We ran HSE06 + SOC on electrons in the conduction band of tetragonal thallium monoselenide (#140) and found that its maximum S²σ/τ at room temperature is 11 ×10¹⁰ W/(m K² s), its maximum S²σ/τ at 600 K is 34 ×10¹⁰ W/(m K² s) and its maximum S²σ/τ at 900 K is 56 ×10¹⁰ W/(m K² s).
We ran r2SCAN + SOC on CoGeS (#14) (remark: The undoped crystal's own electrons and holes change the coefficient by 10 μV/K or more up to 10¹⁸ per cm³ at 300 K, up to 10²⁰ at 600 K and up to 10²⁰ at 900 K, and the second set's often at heavier doping and lower temperature too. Those values hang on the gap, and on giving electrons and holes the same relaxation time. r2SCAN usually makes a gap too narrow. HSE06 gives these bands a gap of 0.39 eV) and found that its undoped Seebeck coefficient along the best-conducting direction at room temperature is 289 μV/K, its undoped Seebeck coefficient along the best-conducting direction at 600 K is 179 μV/K, its undoped Seebeck coefficient along the best-conducting direction at 900 K is 134 μV/K, its intrinsic Seebeck coefficient along the second most conductive axis at room temperature is 312 μV/K, its intrinsic Seebeck coefficient along the second most conductive axis at 600 K is 177 μV/K and its intrinsic Seebeck coefficient along the second most conductive axis at 900 K is 28 μV/K.
When 119Sn Mössbauer spectroscopy of SnZrHfC (#164) is calculated with r2SCAN meta-GGA, the Sn Mössbauer isomer shift with respect to CaSnO3 or SnO2 is 2.04 mm/s, the electric quadrupole splitting at the tin nucleus is 2.47 mm/s, the principal EFG component Vzz at the Sn site is -29.8 ×10²¹ V/m² and the EFG asymmetry (Sn) is 0.00.
When Zr4CuPd3Al4 (P2/m) is calculated with SevenNet-l3i5 (machine-learned potential), the compression modulus is 130 GPa.
We ran HSE06 hybrid DFT on 4H-carborundum and found that its calculated lowest direct bandgap is 4.38 eV, its theoretical density is 3.24 g cm⁻³ and its ΔE vs. competing phases is -276 meV atom⁻¹. Measurements on SiC (P63mc) find a density of 3.2 g/cm³ (4H). Measurements on SiC (3C, F-43m) find a smallest direct gap of 6.0 eV (298 K).
When WB6 (#194) is calculated with r2SCAN meta-GGA, the magnetic moment per atom is 0.00 μ_B/atom.
When CuIr3Ti2Si4 (#115) (in the Zr2Ir3CuSi4 lattice) is calculated with HSE06 hybrid DFT, the electronic DOS in a window of about ±0.2 eV centered on the Fermi energy is 0.365 states/eV per atom.
We ran r2SCAN+rVV10 with HSE06 band edges on a CdSe (111)A (F-43m)/Sb2Te3 (0001) (R-3m) stack and found that its valence band offset ΔEv (positive if lower in Sb2Te3) is -0.293 eV and its conduction band offset ΔEc (positive if lower in Sb2Te3) is 0.886 eV.
When Ce3CaK4S8 (#166) is calculated with r2SCAN+rVV10, the ħω_p is 0.12 eV, the RMS Fermi velocity is 0.10 ×10⁵ m/s, the product of resistivity and mean free path is 488 ×10⁻¹⁶ Ω m², the minimum plasma frequency is 0.02 eV, the ωp,max is 0.14 eV and the ρλ product along the best axis is 335 ×10⁻¹⁶ Ω m².
We ran HSE06 hybrid DFT on Ag3ZnCu2Lu6 (#107) and found that its calculated electronic band gap is 0.00 eV.
We ran r2SCAN+rVV10 with HSE06 band edges on a Cu2GeS3 (010) (Cc)/ZnS (110) (F-43m) stack and found that its valence band offset ΔEv (positive if lower in ZnS) is 1.49 eV and its conduction band offset ΔEc (positive if lower in ZnS) is -0.684 eV.
When a CaSnO3 (0001) (R-3)/GeSb2Te4 (0001) (R-3m) stack is calculated with r2SCAN+rVV10 with HSE06 band edges, the valence band offset ΔEv (positive if lower in GeSb2Te4) is -1.93 eV.
When FrPN2 (C2/c) is calculated with r2SCAN meta-GGA, the average volume per atom is 20.8 Å³/atom.
We ran r2SCAN meta-GGA on RhNiScY (#216) and found that its ħω_p is 5.74 eV, its RMS Fermi velocity is 6.26 ×10⁵ m/s and its product of resistivity and mean free path is 9.61 ×10⁻¹⁶ Ω m².
We ran r2SCAN meta-GGA on Ir3RhSi4 (#6) and found that its ρλ figure of merit along the worst transport axis is 115 ×10⁻¹⁶ Ω m² and its transport spin polarization is 37 %.
When Al0.75Ga0.25As0.875P0.125/GaAs on GaAs(110) is calculated with HSE06 + SOC, the conduction band offset ΔEc (positive if lower in Al0.75Ga0.25As0.875P0.125) is -0.193 eV, the valence band offset ΔEv (positive if lower in GaAs) is -0.479 eV, the calculated band gap of Al0.75Ga0.25As0.875P0.125 is 1.976 eV and the calculated band gap of GaAs is 1.304 eV.
We ran PET-OMat-S (machine-learned potential) on NbVN2 (Fdd2) and found that its formation enthalpy is -1.13 eV/atom.
We ran r2SCAN+U on Mo2NaKO4 (#194) and found that its lowest zone-center optical mode frequency found in either magnetic configuration is 43 cm⁻¹ and its zone-center phonon frequency shift due to spin-phonon coupling is 17 cm⁻¹.
We ran DFT (PBEsol) on Ag2SrTe2 (#164) and found that its wavenumber of the lowest-lying optical phonon at the Brillouin zone centre (negative if imaginary) is 31.43 cm⁻¹.
When NbK2Si6O15 (#2) is calculated with r2SCAN meta-GGA, the E_VBM − E_VBM(opposite spin) is 3.78 eV and the spin splitting between the conduction band edges is 0.48 eV.
When Pt9Cr2Ti (#123) is calculated with r2SCAN meta-GGA, the DOS at the Fermi level (SOC included) is 0.96 per eV per atom and the E_coh with spin-orbit coupling is 5.36 eV/atom.
When PbGa2UBr8 (P2/m) is calculated with r2SCAN+U, the saturation magnetization is 0.053 T.
When Co5Al (Amm2) (no spin) is calculated with BEEF-vdW, the calculated electronic band gap is 0.00 eV.
When MgTiO4B (#26) is calculated with r2SCAN+U shifted to the HSE06 gap, the long-wavelength refractive index is 1.83, the ion-clamped dielectric constant is 3.35, the n(589 nm) is 1.86, the long-wavelength birefringence is 0.047, the refractive-index anisotropy at 589 nm is 0.060 and the Abbe number Vd is 30.